DFT results

According to DFT-r2SCAN, LaAu$_{8}$Al$_{4}$ (I4/mmm) has a bandgap calculated with spin–orbit coupling (SOC) of 0.00 eV.